First-principles data

BaRuVO6 (P312) by r²SCAN -> ΔE_hull 83 meV per atom, E_coh 5.52 eV atom⁻¹, density 4.94 g/cm3